DFT results

At the r2SCAN+rVV10 level, trigonal PuBr₂ (P-3m1) shows an average volume per atom of 30 Å^3/atom.
According to PBEsol, a thin film exposing the (110) face of CuCo₂Ti₃ (about 8 Å thick, with rhodium in place of the outermost cobalt) has an electron work function of 4.2 eV.
At the r2SCAN+rVV10 level, BaWO₄(001) on Cu₂HgGeS₄(001) shows a W_sep of 0.65 J/m2, a shortest interatomic distance across the interface of 2.23 Å and an interface dipole Δ of -0.76 eV.
At the r2SCAN level, tetragonal ScGe₂TaO₈ (I-4m2) shows an elastic constant C11 of 383 GPa, an elastic constant C12 of 93.9 GPa, an elastic constant C13 of 149 GPa, an elastic constant C33 of 476 GPa, an elastic constant C44 of 92.6 GPa and an elastic constant C66 of 45.4 GPa.
According to r2SCAN+rVV10, triclinic C₁₂H₂₀N₁₂Na₂NiO₁₈ (P-1) has an in-plane electron mass of 32 m_e, an electron effective mass for density of states calculations of 14 m_e, an effective conduction band density of states (300 K) of 1.4e+21 cm⁻³, an energy of the next conduction band above the lowest one of 1.07 eV, a valence-band density-of-states effective mass of 24 m_e and a 300 K effective density of valence-band states N_V of 2.9e+21 cm⁻³.
According to HSEsol, S at the O position in tetragonal ZrGeO₄ (zirconium orthogermanate) (I4₁/amd) (1/24 substitution) has a calculated largest spacing between adjacent energy levels near the Fermi level of 4.953 eV and a calculated energy separation between the highest filled and lowest empty states of 4.953 eV.
At the r2SCAN level, orthorhombic CuRh₂Mo (Pmmn) shows a nearest-neighbour bond length d(Mo–Rh) of 2.59 Å and a nearest-neighbour bond length d(Rh–Cu) of 2.63 Å.
At the r2SCAN+U level, RbK2GdCr2O8 (C2) shows a formation energy from the elements of -2.4 eV atom⁻¹.
According to r2SCAN, lakargiite (calcium zirconium trioxide) (for T = 300 K) has a median mean free path of heat-carrying phonons of 21 nm, a median heat-carrier speed of 3.7 km/s and a median lifetime of heat-carrying phonons of 5.4 ps.
According to r2SCAN with HSE06 band edges, crystalline VN on amorphous Al2O3 (remark: a learned potential made the glass; doubtful) has a Schottky barrier to the valence band of 4.323 eV.
According to r2SCAN, the (111) surface plane of cubic Cr₅ZnSe₈ (F-43m) has a surface energy γ of 0.7 J/m2.
According to PBEsol, hexagonal SnZrScN (P-6m2) (lattice fixed to that of ScTiSnN) has a calculated electronic band gap of 0.0 eV.